Computed values

When Mo2 S3 Se3 Ti1 (P3m1) is calculated with r²SCAN+rVV10, the enthalpy of formation is -0.90 eV per atom.
We ran r2SCAN on Hf3Zr3Ir4Cu2 (C2/m) and found that its enthalpy of formation is -0.74 eV per atom.